| Crystal | Space group | Functional | Theoretical E_gap [eV] |
|---|---|---|---|
| C7H5KO5S | P-1 | HSE06 | 4.63 |